Calculated properties

| formula | space group | functional | remark | result |
|---|---|---|---|---|
| MnFeCo6 | P4/mmm | r²SCAN | - | unit-cell volume 90.56 Å³; number of atoms in the cell 8 |
| BaLa2ZnSe5 | I4/mcm | PET-MAD-S 1.6 (machine-learned potential) | - | unit-cell volume (Z = 4) 988.0 Å³ |
| SrLaAuIn | F-43m | PET-MAD-S 1.6 (machine-learned potential) | - | unit-cell volume 462.9 Å³; number of atoms in the cell 16; volume per atom 28.93 Å³ |
| Th3NpO8 | R-3m | r²SCAN | - | unit-cell volume (hexagonal axes) 515.9 Å³; number of atoms in the cell 36 |
| TaHfW2 | Fm-3m | PET-MAD-S 1.6 (machine-learned potential) | - | unit-cell volume (16 atoms) 280.4 Å³ |
| Sc5TiC4 | C2/m | r²SCAN | - | unit-cell volume 298.2 Å³; number of formula units Z 2 |
| Na2Ti6O13 | C2/m | r²SCAN | - | unit-cell volume (42 atoms) 511.6 Å³ |
| 3R-CaSi2 | R-3m | PBEsol | - | unit-cell volume (hexagonal axes, Z = 3) 197.3 Å³ |
| SrCa2SiCl2 | Immm | PBEsol | doubtful: it relaxed to a cell whose proportions differ from the given one's by over 8% | unit-cell volume (12 atoms) 321.4 Å³ |
| Mn2Fe2Pt11Ge5 | R-3m | PBE | - | unit-cell volume (hexagonal axes, 60 atoms) 921.6 Å³ |
| ordered Sn0.25Ge0.25Si0.5O2 | C2 | PBE | - | unit-cell volume 388.1 Å³; number of atoms in the cell 24; volume per atom 16.17 Å³ |
| ordered PbS0.5Se0.25Te0.25 | P4mm | PET-OMAD-S (machine-learned potential) | - | unit-cell volume (8 atoms) 228.8 Å³; volume per atom 28.60 Å³ |
| MgPdZn2 | P4/mmm | PBEsol | - | unit-cell volume 58.90 Å³; number of atoms in the cell 4; volume per atom 14.72 Å³ |
| Cd3STe2 | Cm | Stillinger-Weber (force field) | - | unit-cell volume 368.6 Å³; number of formula units Z 2 |
| CaSnO3 | R-3 | r²SCAN | - | unit-cell volume (hexagonal axes, Z = 6) 404.1 Å³ |
| Zr2CN | Pmmn | LDA | - | unit-cell volume 97.13 Å³; number of atoms in the cell 8 |
| SnO2 | P21/c | PET-OMAD-S (machine-learned potential) | - | unit-cell volume (Z = 16) 666.1 Å³ |
| Nb3WCo2Ge3 | Amm2 | SevenNet-l3i5 (machine-learned potential) | - | unit-cell volume 271.9 Å³; number of formula units Z 2 |
| C8H9BrO2 | Pnma | r²SCAN+rVV10 | - | unit-cell volume (Z = 4) 780.0 Å³ |
| La2CuAg | R3m | r²SCAN+rVV10 | - | unit-cell volume (hexagonal axes, Z = 3) 346.5 Å³ |
| Pt5Te4 | P21/c | PET-OMAD-S (machine-learned potential) | - | unit-cell volume (18 atoms) 386.8 Å³ |
| LiO | P-6m2 | HSE06 | - | unit-cell volume (4 atoms) 32.81 Å³ |
| CaAg | R-3m | PBE | - | unit-cell volume (hexagonal axes) 154.6 Å³; number of formula units Z 3 |
| Mn2NiPd | P4/nmm | PBEsol | not the ground state | unit-cell volume 100.4 Å³; number of formula units Z 2; volume per atom 12.55 Å³ |
| Y3Rh | Pnma | r²SCAN | - | unit-cell volume 436.2 Å³; number of formula units Z 4; volume per atom 27.26 Å³ |
| SnGeO4 | P-421m | PBEsol | - | unit-cell volume 129.2 Å³; number of formula units Z 2 |
| AgCo2InTe6 | P21 | r²SCAN+rVV10 | - | unit-cell volume (80 atoms) 2154 Å³; volume per atom 26.92 Å³ |
| CsLuO2 | P-3m1 | r²SCAN+rVV10 | - | unit-cell volume (4 atoms) 70.16 Å³ |
| ZnSnO3 | C2/m | LDA | - | unit-cell volume (20 atoms) 237.7 Å³ |
| LiGaGeSe4 | I-4 | r²SCAN+rVV10 | - | unit-cell volume (Z = 2) 346.9 Å³ |
| BaCuNiF6 | C2 | PBEsol | - | unit-cell volume 270.4 Å³; number of atoms in the cell 18; volume per atom 15.02 Å³ |
| τ-boride Ni21Sn2B6 | - | r²SCAN | - | unit-cell volume (116 atoms) 1153 Å³ |